Q: What does r2SCAN give for tetragonal Y4ScSe5 (space group I4/mmm, no. 139)?
A: The unit cell volume (20 atoms) is 465.0 Å³ and the volume per atom is 23.25 Å³.

Task: estimate the r2SCAN result for orthorhombic Ni3SnSi2 (space group Cmc2_1, no. 36).
Answer: unit cell volume (24 atoms) 330.5 Å³

Task: estimate the r2SCAN result for Sr2Al2O5 (space group Pca21).
Answer: unit cell volume 495.4 Å³ and number of atoms in the cell 36

Q: What does r2SCAN give for HfZr3O8 (space group P-1)?
A: The conventional cell volume is 281.3 Å³ and the number of formula units Z is 2.

Q: What does PET-MAD-S 1.6+D3(BJ) (machine-learned potential) give for MgBr2 (space group R-3m)?
A: The volume of the conventional unit cell (hexagonal axes) is 238.3 Å³ and the number of formula units Z is 3.

Q: What does PET-OMat-S (machine-learned potential) give for Sr2PtZn3Ga4 (space group P-4m2)?
A: The conventional cell volume is 208.9 Å³ and the number of atoms in the cell is 10.

Task: estimate the PET-OMat-S (machine-learned potential) result for cubic SnS2 (space group Pa-3, no. 205).
Answer: cell volume V 261.9 Å³ and number of formula units Z 4

Task: estimate the r2SCAN result for tetragonal YPd2Al9 (space group I4_1/amd, no. 141).
Answer: volume of the conventional unit cell 804.0 Å³ and number of atoms in the cell 48

Task: estimate the r2SCAN+rVV10 result for MgHg (space group Pm-3m).
Answer: unit cell volume (2 atoms) 40.40 Å³

Task: estimate the r2SCAN result for zircon-type TaBO4.
Answer: unit cell volume 212.2 Å³ and number of atoms in the cell 24

Task: estimate the LDA result for CuGaCd (space group Pmmm).
Answer: unit cell volume 51.27 Å³ and number of formula units Z 1

Task: estimate the r2SCAN result for Zr3CdC (space group Cmcm).
Answer: cell volume (Z = 4) 380.5 Å³